Simulation summary

When Ta₂Sn₂S₇Se [P3m1] is calculated with LDA (remark: doubtful: it includes the strain energy of another functional's geometry), the formation energy per atom is -0.9 eV atom⁻¹.